{"compound": "Pr2O2(CN2)", "space_group": "P-3m1", "system": "at 300 K", "method": "r2SCAN", "single-grain lattice thermal conductivity κl (a axis, 100 nm grain) [W m⁻¹ K⁻¹]": 7.7, "κL along b in a single 100 nm grain [W m⁻¹ K⁻¹]": 7.7, "intragrain lattice thermal conductivity along c for a grain size of 100 nm [W m⁻¹ K⁻¹]": 3.5}
{"compound": "tetragonal double perovskite TaHoBa2O6", "system": "n-type carriers", "method": "r2SCAN + spin-orbit coupling", "largest ratio of power factor to scattering time at 300 K [×10¹⁰ W/(m K² s)]": 20, "largest ratio of power factor to scattering time at 600 K [×10¹⁰ W/(m K² s)]": 54, "largest ratio of power factor to scattering time at 900 K [×10¹⁰ W/(m K² s)]": 87}
{"compound": "Ni2Mg2Ca3As4", "space_group": "P-3m1", "method": "r2SCAN", "spin polarisation of the current [%]": -14}
{"compound": "chalcopyrite BeSiAs2", "method": "diffusion Monte Carlo on cohesion (with LDA's fixed nodes, against r2SCAN+rVV10)", "DMC correction to the cohesive energy [eV atom⁻¹]": -0.24}
{"compound": "ReCs2F7", "space_group": "C2/c", "method": "HSE06", "theoretical minimum vertical gap between the valence and conduction bands [eV]": 4.43}
{"compound": "ZnAu2SiS2Se2", "space_group": "C2", "method": "HSE06", "theoretical smallest valence-to-conduction band gap at the same k-point [eV]": 1.686}
{"compound": "BiLu2AsO8", "space_group": "C2", "system": "+2.4% biaxial strain parallel to (001), zero out-of-plane strain", "method": "PBEsol", "lowest optical-branch frequency at the BZ center (negative for an imaginary mode) [cm-1]": 58.64}
{"compound": "AlB2-type HfB2", "space_group": "P6/mmm", "method": "HSE06 + spin-orbit coupling", "thermoelectric power of the undoped crystal parallel to the a axis at 300 K [μV/K]": -10, "thermoelectric power of the undoped crystal parallel to the a axis at 600 K [μV/K]": -20, "thermoelectric power of the undoped crystal parallel to the a axis at 900 K [μV/K]": -29, "Seebeck coefficient along c at zero doping and T = 300 K [μV/K]": -10, "Seebeck coefficient along c at zero doping and T = 600 K [μV/K]": -20, "Seebeck coefficient along c at zero doping and T = 900 K [μV/K]": -30}
{"compound": "Sc3Ag3VTe8", "space_group": "R-3m", "system": "at 6 GPa", "method": "HSE06", "average DOS within approximately ±0.4 eV of the Fermi level [states/eV per atom]": 0.157, "electron spin polarization in an energy window around EF [%]": 12.52, "maximum site-projected spin moment [Bohr magnetons]": 1.987}
{"compound": "CsAuTe", "space_group": "Pmma", "method": "r2SCAN+rVV10 shifted to the HSE06 gap", "long-wavelength refractive index": 2.45, "high-frequency dielectric constant": 5.99, "n(589 nm)": 2.80, "optical birefringence (λ → ∞)": 0.585, "birefringence at 589 nm": 1.072, "direct absorption onset at α = 1 μm⁻¹ [eV]": 2.29}
{"compound": "TbNdRb2S4", "space_group": "P2/m", "method": "HSE06", "remark": "4f levels left out", "theoretical energy gap [eV]": 3.12}
{"compound": "Mg3FeO4", "space_group": "Fmmm", "method": "r2SCAN+U shifted to the HSE06 gap", "long-wavelength refractive index": 1.83, "high-frequency dielectric constant": 3.35, "n(589 nm)": 1.86, "optical birefringence (λ → ∞)": 0.040, "birefringence at 589 nm": 0.047, "Abbe number Vd": 39}